DFT results

Ag1 Al2 Br1 Te3 (Cm, no. 8)
functional: r2SCAN+rVV10
average Bader volume of Ag: 25.5 Å^3
average Bader volume of Al: 8.1 Å^3
average Bader volume of Te: 47.0 Å^3
average Bader volume of Br: 41.4 Å^3

Cl8 I1 Pa2 (C2/m, no. 12)
functional: r2SCAN+rVV10
calculated VBM–CBM gap: 0.43 eV

Ga4 Se7 Si1 (Pc, no. 7)
functional: r2SCAN+rVV10
electron effective mass me* along the a direction: 0.21 m_e
electron effective mass me* along the b direction: 0.25 m_e
me* (⊥ ab): 0.96 m_e

Pd1 S6 Ta2 (C2/m, no. 12), Ti_{Ta} defect, Δμ at the growth limit of lowest defect ΔHf
functional: r2SCAN+rVV10 with HSE06 band edges
energy of defect formation with the Fermi level at the gap centre: 0.52 eV

Mo (110) in contact with scheelite-structured BaWO4 (001)
functional: r2SCAN+rVV10
remark: this method failed a lab check: a work of adhesion's change between two substrates
ideal work of separation (W_sep): 1.32 J m-2
adhesion work (no more than twice the surface energy of the metal): 1.32 J m-2
wetting angle: 128 deg

C4H6CoN14 (P-1, no. 2)
functional: r2SCAN+rVV10 shifted to the HSE06 gap
optical absorption edge at 1 μm⁻¹ (direct transitions only): 3.64 eV
calculated absorption onset relative to the band gap: 0.02 eV
optical absorption edge at 10 μm⁻¹ (direct transitions only): 4.00 eV
optical absorption coefficient for vertical transitions at a wavelength of 589 nm: 0.00 per μm
ideal solar cell efficiency for a 0.5 μm thick absorber with direct absorption only: 0.7 %

Al9 La1 Sc2 (R-3m, no. 166)
functional: DFT (PBEsol)
bulk elastic modulus: 84 GPa

K3 Na1 O6 Pu2 (C2/m, no. 12)
functional: r2SCAN shifted to the HSE06 gap
long-wavelength index of refraction: 1.89
ion-clamped dielectric constant: 3.58
RI at 589 nm: 1.96
optical birefringence (λ → ∞): 0.196
birefringence at 589 nm: 0.268
V-number: 13

chalcopyrite ZnGeP2 (I-42d)
functional: an optimally tuned hybrid with spin-orbit coupling
calculated VBM–CBM gap: 1.89 eV
experiment: band gap = 2.2 eV (chalcopyrite, 298 K)

Pt3 Sc1 (P6_3/mmc, no. 194)
functional: DFT (r2SCAN)
average Bader volume of Sc: 9.2 Å^3
average Bader volume of Pt: 18.0 Å^3

ordered InAs0.875P0.125 (F-43m, no. 216), Sn_{In} defect, 16e site (0.13, 0.13, 0.13)
functional: r2SCAN+rVV10 with HSE06 band edges
remark: further charges may be stable
(1+/0) level relative to the valence band maximum: 0.53 eV
(1+/0) level's depth below the conduction band minimum: 0.00 eV

B2 Cl1 O4 Pr1 (P-1, no. 2)
functional: DFT (r2SCAN)
bulk elastic modulus: 83 GPa

Cu3 P1 S1 Se3 (Cm, no. 8), holes
functional: HSE06 + spin-orbit coupling
thermopower S with 1e+18 carriers/cm³ at 600 K: 602 μV K⁻¹
thermopower S with 1e+19 carriers/cm³ at 600 K: 406 μV K⁻¹
thermopower S with 1e+20 carriers/cm³ at 600 K: 233 μV K⁻¹
thermopower S with 1e+21 carriers/cm³ at 600 K: 119 μV K⁻¹

Cs2SnP2Se6 (P21/c)
functional: r2SCAN+rVV10
shortest P–Se distance: 2.15 Å
shortest Sn–Se distance: 2.76 Å
shortest Cs–Se distance: 3.61 Å

ordered In0.5Ga0.5S (P2_1/m, no. 11), (010) plane strained biaxially by +0.8%
functional: DFT (r2SCAN)
lowest optical phonon frequency at Γ (imaginary shown as negative): 35.44 cm⁻¹

As1 In3 S2 (Immm, no. 71)
functional: DFT (r2SCAN)
remark: metallic, and in good metals electrons carry most of the heat
ratio of bulk modulus to shear modulus: 2.07
longitudinal wave velocity: 4.29 km s⁻¹
transverse sound velocity: 2.32 km s⁻¹
Debye sound velocity vD: 2.59 km s⁻¹
θ_Debye: 273 K
minimum lattice thermal conductivity κ_min: 0.62 W/m-K

Cl6 Na1 Pu1 Tl1 (P-31c, no. 163)
functional: r2SCAN+U
fully spin-polarised energy range at the top of the valence band: 0.02 eV
opposite-spin conduction band edge above the CBM: 1.08 eV

neodymium hexaboride (NdB6) (Pm-3m, no. 221)
functional: r2SCANh
bulk elastic modulus: 184 GPa
experiment: bulk modulus = 205 GPa (200 K, from elastic constants)

Co2 Rh1 Se12 Ta4 (C2/m, no. 12)
functional: r2SCAN+rVV10
ΔEf: -0.76 eV/atom

Fe1 Pt2 (Cmcm, no. 63)
functional: DFT (r2SCAN)
average Bader volume of Fe: 9.8 Å^3
average Bader volume of Pt: 16.9 Å^3

Al4 Mg1 O7 (C2/c, no. 15), holes
functional: HSE06 + spin-orbit coupling
thermopower S with 1e+18 carriers/cm³ at 900 K: 841 μV K⁻¹
thermopower S with 1e+19 carriers/cm³ at 900 K: 643 μV K⁻¹
thermopower S with 1e+20 carriers/cm³ at 900 K: 445 μV K⁻¹
thermopower S with 1e+21 carriers/cm³ at 900 K: 253 μV K⁻¹

Ir1 Nb4 S8 (P6_3/mmc, no. 194)
functional: DFT (r2SCAN)
ΔEf: -1.18 eV/atom

Ca2Rh3In (R-3m)
functional: DFT (r2SCAN)
calculated VBM–CBM gap: 0.00 eV

BaAl2Te2Se2 (Cccm), electrons
functional: HSE06 + spin-orbit coupling
maximum PF/τ at room temperature: 4.7 ×10¹⁰ W/(m K² s)
maximum PF/τ at 600 K: 14 ×10¹⁰ W/(m K² s)
maximum PF/τ at 900 K: 24 ×10¹⁰ W/(m K² s)